First-principles data

YbMn4Al8 (space group I4/mmm), (110) surface, ending in half a plane of Mn over 2 Al by DFT (r2SCAN) => work function 4.32 eV
(111) Ce2Rh4Pt2B surface (space group P4/mmm) by DFT (r2SCAN) => work function 3.70 eV
Ti6PdSb (space group Pm-3), (100) surface, ending in Ti2Sb over Ti by DFT (r2SCAN) => work function 3.81 eV
(11-20) Sc6O surface (space group R-3) by r2SCAN+rVV10 => work function 3.46 eV